Calculations on CaCuAs2O7 (space group P21/c) with r2SCAN yield a magnetic moment of 0.00 μ_B/atom.
With r2SCAN+SOC, we obtain for AlNb₃As₆O₂₄ (space group R3) a spin splitting of the valence band of 5 meV, a spin-splitting coefficient αVB of 0.07 eV Å, a conduction-band spin splitting of 10 meV and a conduction-band spin-splitting constant α of 0.10 eV Å.